r2SCAN+D3 predicts that Ba2N (R-3m) has a unit cell volume (hexagonal axes) of 312.9 Å³ and a number of formula units Z of 3.
PET-MAD-S 1.6 (machine-learned potential) gives Fr2 Se3 (Cmc21, No. 36) a unit cell volume (20 atoms) of 821.7 Å³.
DFT (PBEsol) predicts that Ag3 In1 O2 (R-3m, No. 166) has a unit cell volume (hexagonal axes) of 338.0 Å³ and a number of formula units Z of 3.
DFT (r2SCAN) gives Cu1 Ir1 La1 (Imma, No. 74) a unit cell volume of 220.1 Å³, a number of formula units Z of 4 and a volume per atom of 18.34 Å³.